Simulation summary

rev-vdW-DF2 predicts that Cs₄Ba₃Bi(CO₃)₄SeF₃ (P-6m2, #187) has a unit cell volume (28 atoms) of 560.6 Å³ and a volume per atom of 20.02 Å³.

r2SCAN+rVV10 predicts that Cd₃Hg₂Te₅ (R3m, #160) has a volume of the conventional unit cell (hexagonal axes) of 1040 Å³ and a number of formula units Z of 3.